Within DFT-r2SCAN, LaRuGeN [P4/nmm, No. 129] is found to have an Im ε_inter at ħω = 3 eV of 10 and an Im ε_inter at ħω = 5 eV of 7.6.

CaNiCuGe2 [I-4m2] was studied in DFT-r2SCAN, where its Im ε_inter at ħω = 3 eV equals 13 and its Im ε_inter at ħω = 5 eV equals 8.0.

CaRh2In3 [Cmcm, No. 63] was studied in DFT-r2SCAN, where its Im ε_inter at ħω = 3 eV equals 9.0 and its Im ε_inter at ħω = 5 eV equals 7.0.

Within DFT-r2SCAN, Pt3CuZn4 [I4/mmm, No. 139] is found to have an Im ε_inter at ħω = 0.5 eV of 51, an Im ε_inter at ħω = 0.75 eV of 32, an Im ε_inter at ħω = 1 eV of 28, an Im ε_inter at ħω = 1.25 eV of 19, an Im ε_inter at ħω = 1.5 eV of 15 and an Im ε_inter at ħω = 2 eV of 11.

AcPdSbH [P3m1, No. 156] was studied in DFT-r2SCAN, where its Im ε_inter at ħω = 0.5 eV equals 14, its Im ε_inter at ħω = 0.75 eV equals 21, its Im ε_inter at ħω = 1 eV equals 22, its Im ε_inter at ħω = 1.25 eV equals 13, its Im ε_inter at ħω = 1.5 eV equals 11 and its Im ε_inter at ħω = 2 eV equals 2.8.

Within DFT-r2SCAN, Ba5SnGe2 [I4/mcm, No. 140] is found to have an Im ε_inter at ħω = 3 eV of 10 and an Im ε_inter at ħω = 5 eV of 5.3.

AuMo6Se6 [C2/m, No. 12] was studied in r²SCAN+rVV10, where its Im ε_inter at ħω = 0.5 eV equals 6.7, its Im ε_inter at ħω = 0.75 eV equals 4.9, its Im ε_inter at ħω = 1 eV equals 2.7, its Im ε_inter at ħω = 1.25 eV equals 3.7, its Im ε_inter at ħω = 1.5 eV equals 6.1 and its Im ε_inter at ħω = 2 eV equals 10.

Within DFT-r2SCAN, Ru2MnSi [P4/mmm, No. 123] is found to have an Im ε_inter at ħω = 0.5 eV of 31, an Im ε_inter at ħω = 0.75 eV of 35, an Im ε_inter at ħω = 1 eV of 22, an Im ε_inter at ħω = 1.25 eV of 19, an Im ε_inter at ħω = 1.5 eV of 27 and an Im ε_inter at ħω = 2 eV of 23.

Within DFT-r2SCAN, NiAl6 [Cmcm] is found to have an Im ε_inter at ħω = 3 eV of 14 and an Im ε_inter at ħω = 5 eV of 4.5.

WNi6Sb [Pmm2, No. 25] was studied in DFT-r2SCAN, where its Im ε_inter at ħω = 0.5 eV equals 60, its Im ε_inter at ħω = 0.75 eV equals 46, its Im ε_inter at ħω = 1 eV equals 37, its Im ε_inter at ħω = 1.25 eV equals 34, its Im ε_inter at ħω = 1.5 eV equals 35 and its Im ε_inter at ħω = 2 eV equals 32.

CaMg3Pd [Pnma, No. 62] was studied in DFT-r2SCAN, where its Im ε_inter at ħω = 3 eV equals 3.5 and its Im ε_inter at ħω = 5 eV equals 2.7.

Within DFT-r2SCAN, Rh2AgSi [P4/mmm, No. 123] is found to have an Im ε_inter at ħω = 0.5 eV of 37, an Im ε_inter at ħω = 0.75 eV of 26, an Im ε_inter at ħω = 1 eV of 25, an Im ε_inter at ħω = 1.25 eV of 22, an Im ε_inter at ħω = 1.5 eV of 23 and an Im ε_inter at ħω = 2 eV of 17.

Within DFT-r2SCAN, Sc5AgGa2 [I4/mcm, No. 140] is found to have an Im ε_inter at ħω = 3 eV of 8.5 and an Im ε_inter at ħω = 5 eV of 6.0.

Sr3TiNb2O9 [P-3m1, No. 164] was studied in r²SCAN+U, where its Im ε_inter at ħω = 0.5 eV equals 1.4, its Im ε_inter at ħω = 0.75 eV equals 0.65, its Im ε_inter at ħω = 1 eV equals 0.31, its Im ε_inter at ħω = 1.25 eV equals 0.14, its Im ε_inter at ħω = 1.5 eV equals 0.08 and its Im ε_inter at ħω = 2 eV equals 0.04.

Within DFT-r2SCAN, Ba2AgIn4Sn3 [P-4m2, No. 115] is found to have an Im ε_inter at ħω = 3 eV of 14 and an Im ε_inter at ħω = 5 eV of 4.4.

Within DFT-r2SCAN, Mg3In3Ga2 [C2/m, No. 12] is found to have an Im ε_inter at ħω = 3 eV of 6.4 and an Im ε_inter at ħω = 5 eV of 1.2.